DFT results

rhombohedral HfZrSnS6 (R3), atomically thin sheet, 3 layers | r²SCAN+D3(BJ)+SOC | cleaving energy: 0.33 J/m2